Computed values

## AgBiF$_4$ (I4$_1$md, no. 109)
HSE06 results
remark: doubtful: it includes the strain energy of another functional's geometry
formation energy: -1.97 eV per atom

## HfTiCN (R3m)
r2SCAN+rVV10 results
formation energy: -1.55 eV per atom

## Cs$_2$CuNbS$_4$ (Fddd, no. 70)
r2SCAN+rVV10 results
formation energy: -1.29 eV per atom

## cubic perovskite CsCaCl3 (Pm-3m)
r2SCAN results
formation energy: -2.62 eV per atom

## Ni$_2$VAl (Fm$\bar{3}$m, no. 225)
r2SCAN results
formation energy: -0.40 eV per atom

## Y$_{0.65}$In$_{0.35}$TaO$_4$ (P2/c, no. 13), statistically disordered mixed crystal
r2SCAN results
formation energy: -3.22 eV per atom

## In$_4$GeSb$_2$Te (I$\bar{4}$2m, no. 121)
r2SCAN results
formation energy: -0.24 eV per atom

## C$_{16}$H$_{10}$HgN$_4$S$_4$ (C2, no. 5)
r2SCAN+rVV10 results
formation energy: 0.06 eV per atom

## HfTaNi$_2$Ge$_4$ (P4mm, no. 99)
PBEsol results
formation energy: -0.46 eV per atom

## Ca$_2$MgIn (Fm$\bar{3}$m, no. 225)
r2SCAN results
formation energy: -0.37 eV per atom

## Ba$_3$SrCl$_8$ (I4/mmm, no. 139)
r2SCAN+rVV10 results
formation energy: -2.99 eV per atom

## Ta$_2$VMn$_3$ (P4/mmm, no. 123)
r2SCAN results
formation energy: -0.09 eV per atom

## SrNiF$_5$ (C2/c, no. 15)
r2SCAN+U results
formation energy: -2.90 eV per atom

## Ra$_2$Ru$_7$O$_{18}$ (P$\bar{1}$, no. 2)
r2SCAN results
formation energy: -1.49 eV per atom

## Ca$_2$Pd$_5$Sb$_2$ (P4/mmm, no. 123)
r2SCAN results
formation energy: -0.68 eV per atom

## BaGaBi$_3$ (Pmn2$_1$, no. 31)
r2SCAN+rVV10 results
formation energy: -0.37 eV per atom

## TlAgInCl6 (C2)
r2SCAN+rVV10 results
formation energy: -1.10 eV per atom

## Cs$_2$ZnSnCl$_6$ (Fm$\bar{3}$m, no. 225)
r2SCAN+rVV10 results
formation energy: -1.77 eV per atom

## Hg$_2$BiSbAs$_2$ (Pm, no. 6), (1,1) superlattice
OFR2 results
remark: doubtful: it includes the strain energy of another functional's geometry
formation energy: 0.07 eV per atom

## Sc2S2Te (P-3m1)
PBEsol results
formation energy: -1.63 eV per atom

## AlB2-type TbB$_2$
vdW-DF-cx results
formation energy: -0.63 eV per atom

## HfCo6Si4 (P-6m2)
r2SCAN results
formation energy: -0.50 eV per atom

## AgAl$_2$Te$_4$ (P$\bar{4}$2m, no. 111)
r2SCAN+rVV10 results
formation energy: -0.37 eV per atom

## BaCa$_2$VF$_8$ (P2/m, no. 10)
r2SCAN+U results
formation energy: -3.83 eV per atom

## FeTi$_5$(PO$_4$)$_6$ (P1, no. 1)
r2SCAN+U results
formation energy: -2.73 eV per atom

## PbSr$_4$O$_5$ (C2/m, no. 12)
PBEsol+D3 results
remark: doubtful: it includes the strain energy of another functional's geometry
formation energy: -2.70 eV per atom

## Y2PdAs2 (P63mc)
r2SCAN results
formation energy: -1.49 eV per atom

## K3Pm2DyTe6 (C2/m)
r2SCAN+rVV10 results
formation energy: -1.67 eV per atom

## BaRhO3 (C2/m)
r2SCAN results
formation energy: -1.86 eV per atom

## HoZnPO (R$\bar{3}$m, no. 166)
r2SCAN results
formation energy: -2.12 eV per atom

## TlH$_2$SCl (Pmma, no. 51)
r2SCAN+rVV10 results
formation energy: -0.54 eV per atom

## RbTl$_3$I$_4$ (Cmmm, no. 65)
HSE06 results
formation energy: -1.03 eV per atom